DFT results

1. Al₂PdFe in P4/mmm, in the FeNiAl₂ lattice: r2SCAN (remark: without LO-TO splitting) highest zone-center phonon frequency 516 cm⁻¹
2. UTl₂K₃S₆ in P1̄: r²SCAN+rVV10 electrons per atom (filled shells, U 5f) 2.7, band centre from the valence band top (filled shells, U 5f) -1.38 eV, electrons per atom (filled shells, S 3p) 4.6, band centre from the valence band top (filled shells, S 3p) -2.06 eV
3. Sn₆S₅Te in C2/m: PBEsol lowest optical phonon at the zone centre (negative if imaginary) -42.68 cm⁻¹
4. Pd₆FeTa (110) in P4/mmm: r2SCAN surface energy 2.08 J/m²